First-principles data

tetragonal Pt5PbSi (P4/mmm, tetragonal), Al at the Si position, 1 out of 4
functional: PBEsol
electronic density of states near the Fermi level (within about 0.4 eV): 0.310 states/eV per atom

orthorhombic AgCuAuI2Br2 (Ama2, orthorhombic)
functional: r²SCAN
electronic density of states near the Fermi level (within about 0.4 eV): 0.758 states/eV per atom
E − E(C2 ordering): 12.91 meV atom⁻¹

La2YFe3Si6 (C2/m), +1.12% shear strain between [100] and [010]
functional: PBEsol
electronic density of states near the Fermi level (within about 0.4 eV): 0.738 states/eV per atom
E_strain: 0.467 meV atom⁻¹
stress in shear: 0.778 GPa

orthorhombic Sc2SiS (Cmcm, orthorhombic), Ge at the Si position, 1 out of 8
functional: PBEsol
electronic density of states near the Fermi level (within about 0.4 eV): 0.506 states/eV per atom

triclinic Ag3Zn4Al4 (P-1, triclinic)
functional: HSEsol
electronic density of states near the Fermi level (within about 0.4 eV): 0.257 states/eV per atom

ZrFePt2 (C2/m)
functional: LDA
electronic density of states near the Fermi level (within about 0.4 eV): 0.707 states/eV per atom
spin polarisation of the electronic states near the Fermi level: -80.80 %
largest single-site spin moment (m_max): 2.018 μB

Nb2AlC MAX phase, Pd at the Al position, 1 out of 8
functional: PBEsol
electronic density of states near the Fermi level (within about 0.4 eV): 0.435 states/eV per atom

tetragonal UPdSb2 (P4/nmm, tetragonal)
functional: r²SCAN
electronic density of states near the Fermi level (within about 0.4 eV): 1.151 states/eV per atom
largest single-site spin moment (m_max): 2.309 μB

Sc4CdGa11 (Ama2), far pair
functional: r²SCAN
electronic density of states near the Fermi level (within about 0.4 eV): 0.322 states/eV per atom
energy of the pair relative to the two isolated defects: 0.040 eV

monoclinic Co3NiP4 (Pm, monoclinic), Au at the Co position (site 1 of 3), 1 out of 12
functional: HSE06
electronic density of states near the Fermi level (within about 0.4 eV): 0.301 states/eV per atom

monoclinic ScFe6Ga6 (C2/m, monoclinic)
functional: r²SCAN
electronic density of states near the Fermi level (within about 0.4 eV): 0.466 states/eV per atom
spin polarisation of the electronic states near the Fermi level: 1.43 %
largest single-site spin moment (m_max): 2.439 μB

hexagonal NbMo2AlC2 (P6_3/mmc, hexagonal)
functional: r2SCAN-L
electronic density of states near the Fermi level (within about 0.4 eV): 0.536 states/eV per atom